{"formula": "TlAgNiF4", "sg": "I4mm", "xc": "DFT (PBE)", "remark": "another spin order may be lower", "total magnetic moment [μB per formula unit]": 2.00}
{"formula": "Mo2NbSi6", "sg": "I4/mmm", "xc": "DFT (r2SCAN)", "magnetic moment [μB per formula unit]": 0.00}
{"formula": "half-Heusler NiHoSb", "xc": "DFT (r2SCAN)", "remark": "other calculations of this phase find no net moment", "magnetic moment [μB per formula unit]": 3.83}
{"formula": "SnGeS3", "sg": "C2/m", "xc": "rev-vdW-DF2", "net magnetic moment [μB/formula unit]": 0.00}